Computed values

PET-OMat-S+D3(BJ) (machine-learned potential) gives InAl2AsSb2 (space group Cm) a unit cell volume (12 atoms) of 343.0 Å³.
PBEsol predicts that Y2ScInGa2N6 (space group Cm) has a unit cell volume (24 atoms) of 289.6 Å³.
r²SCAN-L gives FePtAl2 (space group P4/mmm) a unit cell volume (Z = 1) of 51.46 Å³.
SevenNet-l3i5 (machine-learned potential) gives the cadmium manganese telluride Cd3MnTe4 (space group R3m) a unit cell volume (hexagonal axes) of 845.8 Å³ and a number of formula units Z of 3.
PBE gives the barium zirconium titanium oxide Ba3ZrTi2O9 (space group Pmm2) a unit cell volume (Z = 1) of 209.6 Å³.
r2SCAN gives Cr2BeSiB2 (space group Amm2) a unit cell volume (Z = 2) of 104.9 Å³ and a volume per atom of 8.740 Å³.
RPBE gives CaCu5-type LaNi5 a unit cell volume (Z = 1) of 88.98 Å³.
r2SCAN gives SrPtAl2 (space group P21/m) a unit cell volume (Z = 2) of 178.7 Å³.
HSE06 predicts that CuAu-ordered Ga2AsP (space group P-4m2) has a unit cell volume of 86.44 Å³ and a number of formula units Z of 1.
PBE gives Pd12InPb3 (space group Im-3m) a unit cell volume (Z = 2) of 555.4 Å³ and a volume per atom of 17.36 Å³.
rVV10 predicts that HfZrTiS2Se4 (space group Cm) has a unit cell volume (18 atoms) of 429.9 Å³.
r²SCAN+D3(BJ)-ATM predicts that the hafnium tantalum nitride Hf3TaN3 (space group R3m) has a unit cell volume (hexagonal axes, 21 atoms) of 269.8 Å³ and a volume per atom of 12.85 Å³.
PBEsol predicts that the Zr-Co compound ZrCo2 (space group Fd-3m) has a unit cell volume (Z = 8) of 314.2 Å³.
r2SCAN predicts that InAs3O6 (space group P-1) has a unit cell volume of 346.0 Å³, a number of atoms in the cell of 20 and a volume per atom of 17.30 Å³.
HSE06 gives the sodium gallium germanide NaGaGe (space group P63/mmc) a unit cell volume of 143.4 Å³ and a number of formula units Z of 2.
CHGNet 0.3.0 (machine-learned potential) gives rock-salt VC (space group Fm-3m) a unit cell volume (Z = 4) of 72.15 Å³ and a volume per atom of 9.019 Å³.
revPBE+D3(BJ) predicts that rhombohedral Sb (space group R-3m) has a unit cell volume (hexagonal axes) of 173.3 Å³ and a number of atoms in the cell of 6.
PET-MAD-S 1.6 (machine-learned potential) predicts that InGa3AlAs2Sb3 (space group Cm) has a unit cell volume of 548.4 Å³, a number of formula units Z of 2 and a volume per atom of 27.42 Å³.
LDA predicts that Ruddlesden–Popper K2NiF4 has a unit cell volume (Z = 2) of 192.3 Å³.
PBE gives the hafnium titanium oxide Hf2TiO6 (space group C2/c) a unit cell volume of 422.6 Å³ and a number of atoms in the cell of 36.
PET-OMAD-S+D3(BJ) (machine-learned potential) predicts that Bi2SSeTe (space group R3m) has a unit cell volume (hexagonal axes) of 409.6 Å³, a number of atoms in the cell of 15 and a volume per atom of 27.30 Å³.
r2SCAN predicts that La2Co4SbAs3 (space group Amm2) has a unit cell volume of 360.6 Å³ and a number of atoms in the cell of 20.
r²SCANh gives B20 RuGe a unit cell volume of 113.0 Å³ and a number of atoms in the cell of 8.
HSE06 predicts that the Pd-Sn compound PdSn2 (space group Fm-3m) has a unit cell volume (12 atoms) of 272.1 Å³ and a volume per atom of 22.67 Å³.